DFT results

When Ba7BiSe5 [Cmcm] is calculated with HSE06, the computed minimum direct energy gap is 0.14 eV.
We ran HSE06 on C18H32N8O6PtS4 [P-1] and found that its computed minimum direct energy gap is 1.99 eV, its computed band gap with SOC is 1.99 eV and its computed minimum direct band gap with spin-orbit coupling is 1.99 eV.
When AgTaWO6 [Ima2] is calculated with HSE06, the computed minimum direct energy gap is 4.20 eV.
When Ra3SeO6 [R-3] is calculated with HSE06, the computed minimum direct energy gap is 4.33 eV, the computed band gap with SOC is 4.22 eV and the computed minimum direct band gap with spin-orbit coupling is 4.33 eV.
We ran HSE06 on α-metaboric acid (H3B3O6) and found that its computed minimum direct energy gap is 8.29 eV and its computed band gap with SOC is 8.24 eV.
When Ag3CrF8 [C222] is calculated with HSE06, the computed minimum direct energy gap is 0.93 eV.
We ran HSE06 on NaGaBr3 [P21/m] and found that its computed minimum direct energy gap is 4.20 eV and its computed band gap with SOC is 4.17 eV.
We ran r2SCAN on BaTeO4 [P21/c] and found that its computed minimum direct energy gap is 3.10 eV and its computed band gap with SOC is 3.11 eV.